{"formula": "tetragonal barium vanadium nickel phosphide BaVNiP2", "sg": "I-4m2", "case": "(110)-plane biaxial strain: +0.8%", "xc": "DFT-r2SCAN", "density of states N(E) averaged over approximately EF ± 0.2 eV [states/eV per atom]": 0.344, "spin polarisation of the electronic states near the Fermi level [%]": 53.61, "maximum local spin moment [μB]": 1.281, "ΔE vs. the undeformed cell [meV per atom]": 1.223, "direction-averaged in-plane stress σip (positive for tension) [GPa]": 1.226}
{"formula": "orthorhombic YClF2", "sg": "Cmcm", "xc": "r2SCAN + spin-orbit coupling", "spin splitting ΔEVB [meV]": 0.00, "k-linear spin-splitting coefficient of the valence band [eV Å]": 0.00, "conduction band spin-splitting energy [meV]": 0.00, "conduction-band spin-splitting coefficient α [eV Å]": 0.00}
{"formula": "orthorhombic ordered Rb0.5Li0.5NpSe2", "sg": "Cmcm", "xc": "r2SCAN+rVV10", "magnitude of CQ(Li) [MHz]": 0.056, "maximum lithium nuclear quadrupole resonance (NQR) frequency [MHz]": 0.028}
{"formula": "tetragonal intermetallic NbIr4Al5", "sg": "P4/mmm", "xc": "DFT-r2SCAN", "shear modulus G [GPa]": 125, "Young's modulus [GPa]": 315, "negative ratio of transverse to axial strain": 0.26, "ρ_calc [g/cc]": 11.8, "bulk modulus (K) [GPa]": 220, "universal anisotropy index A^U": 0.16}
{"formula": "tetragonal strontium palladium aluminum silicide SrPdAlSi2", "sg": "I-4m2", "xc": "DFT-r2SCAN", "density of states at the Fermi level [per eV per atom]": 0.24}
{"formula": "rhombohedral intermetallic SrPd4CuIn2", "sg": "R-3m", "xc": "DFT-r2SCAN", "lightness (L*)": 80, "CIELAB a*": 2, "b* (CIELAB color)": 9, "chroma C*": 9}
{"formula": "hexagonal potassium tin arsenide KSnAs", "sg": "P6_3mc", "case": "at 600 kelvin", "xc": "r2SCAN+rVV10", "heat-carrier mean free path (median) [nm]": 12, "v_median of heat-carrying phonons [km/s]": 1.8, "median phonon lifetime (heat-carrying modes) [ps]": 7.0}
{"formula": "Heusler MnCo2Si", "sg": "Fm-3m", "case": "(001)-plane biaxial strain: -1.2%", "xc": "PBEsol+DMFT", "largest lasting magnetic moment of any d shell in the paramagnetic regime [μB]": 3.234, "largest equal-time local magnetic moment of any d shell [μB]": 3.446}
{"formula": "cubic intermetallic ZrIn3", "sg": "Pm-3m", "xc": "DFT-r2SCAN", "density of states at the Fermi level [per eV per atom]": 0.49}
{"formula": "cubic rubidium rhodium hydride Rb3RhH6", "sg": "Fm-3m", "case": "-1.6% [110] uniaxial strain", "xc": "WC", "volume per atom [Å³/atom]": 15.9}
{"formula": "BaAg3Te3", "sg": "P63/m", "xc": "r2SCAN+rVV10", "reflectance at 450 nm [%]": 29, "reflectance at 550 nm [%]": 22, "reflectance at 633 nm [%]": 15, "reflectance at 650 nm [%]": 14}
{"formula": "tetragonal intermetallic TaFeNi2", "sg": "P4/mmm", "xc": "DFT-r2SCAN", "Fermi-level DOS including spin-orbit effects [per eV per atom]": 0.47, "cohesive energy with SOC [eV atom⁻¹]": 5.45}